DFT results

Calculations on Be3Zn3Se5Te in P3m1 with PET-OMAD-S (machine-learned potential) yield a Voigt–Reuss–Hill shear modulus of 32.98 GPa, a Young's modulus E in the Hill approximation of 84.67 GPa, an elastic stiffness c11 of 105.5 GPa, an elastic stiffness c12 of 44.92 GPa, an elastic stiffness c13 of 36.18 GPa and an elastic stiffness c33 of 144.8 GPa.
With r2SCAN+U, we obtain for Bi3Mn2O7 in Cm a net magnetic moment μ of 0.00 Bohr magnetons per atom.
Calculations on LaPdIn4 in Cmcm with r²SCAN yield a magnitude of the Pd quadrupole coupling constant of 24.3 MHz and a highest-frequency Pd NQR line of 6.92 MHz.
With r2SCAN+rVV10, we obtain for CrSiSe3 in R-3 (300 K) a grain-interior phonon thermal conductivity parallel to a at 100 nm grain size of 11 W m-1 K-1, a lattice thermal conductivity κL of an individual 100 nm crystallite along the b axis of 11 W m-1 K-1 and a κL ∥ c (within one 100 nm grain) of 0.88 W m-1 K-1.
With Boltzmann equation in r2SCAN, we obtain for SrMo2O7 in C2/c (temperature: 100) a mean fractional phonon linewidth at T = 100 K from r²SCAN Boltzmann transport calculations of 32.96 %.
Calculations on Mn6NiBi2 in P-62m ((10-10) plane strained biaxially by -3%) with r²SCAN yield a c-axis lattice parameter of 3.337 Å, a theoretical density of 8.167 g/cm³, a mean nearest-neighbour (NN) spacing of 2.574 Å, a shortest center-to-vertex distance in the Mn coordination polyhedron of 2.445 Å, a longest Mn–X distance (X = first-shell neighbor) of 2.560 Å and a strain component in the direction normal to (10-10) of 3.613 %.
With r2SCAN+U+rVV10 shifted to the HSE06 gap, we obtain for NaWF6 in P-1 a long-wavelength refractive index of 1.56, an electronic dielectric constant of 2.42, a 589 nm refractive index of 1.58, a double refraction at long wavelengths of 0.038, a birefringence Δn at 589 nm of 0.041 and an E_onset (direct absorption, α = 1/μm) of 3.73 eV.
With r²SCAN, we obtain for In substituting for Mn in MnGaGe in P4/nmm (1 in 8) an a-axis length of 4.106 Å, a c-axis lattice parameter of 5.936 Å, an avg. dopant–NN distance (12 neighbors) of 2.845 Å and a per-atom volume change ΔV/V0 of 4.671 %.
Calculations on LaIr2Ga2 in P4/nmm with r²SCAN yield a density of states at the Fermi energy including spin-orbit interaction of 0.43 per eV per atom.
With HSE06, we obtain for UPtSb in P63/mmc (remark: doubtful: this method may have relaxed the cell to another structure than the given one) a density of electronic states g(E) within roughly 0.2 eV on either side of the Fermi level of 0.638 states/eV per atom.
Calculations on Mg3Sb2O8 in R-3m with LDA (remark: doubtful: it includes the strain energy of another functional's geometry) yield a formation energy of -2.26 eV per atom.
Calculations on YSn3 on ZnTe(110) with r2SCAN with HSE06 band edges (remark: this method failed its lab check) yield an n-type Schottky barrier of 1.04 eV and a p-type Schottky barrier of 0.92 eV.
Calculations on Ac3AgCo2O9 in Cc with r2SCAN+U yield a valence-band separation Ev1 − Ev2 within the VBM spin channel of 0.04 eV.
Calculations on amorphous SiBPGeOx (Si:B:P:Ge = 56:23:16:5) with r2SCAN+rVV10 (remark: a learned potential made the glass) yield a density (d) of 2.257 g/cm³, an elastic modulus of 48.682 GPa, a mean cation coordination number of 3.819, a bond length (mean) of 1.568 Å and a formation energy relative to the pure elements of -2.677 eV per atom.
With r²SCAN, we obtain for Sc2MnRu2Sn in P-3m1 a cell volume per atom of 16.7 Å^3/atom.
Calculations on Li2MgCdHfO5 in P1 with HSE06 yield a calculated minimum direct band gap of 4.29 eV and a calculated Eg^SOC of 4.26 eV.